compound; space group; method; logarithmic volume derivative of the magnetic moment; B [GPa]
BaCa4Mg; P4/mmm; r²SCAN; -0.48; 16.7
V2CuSb3; P-4m2; r²SCAN; 1.24; 108
SnLa₃; Pm3̄m; r²SCAN; 12.7; 41.6